Calculated properties

- K15NaNi8O16 (Cm), temperature: 300: Boltzmann equation in r²SCAN+U mean phonon Γ/ω at 300 K (r2SCAN+U BTE) 8.66 %
- CuPdO2 (I4122), temperature: 300: Boltzmann equation in r²SCAN+U mean phonon Γ/ω at 300 K (r2SCAN+U BTE) 0.53 %, relative contribution of phonon coherences to the lattice thermal conductivity at 300 K (BTE, r2SCAN+U) 0.32 %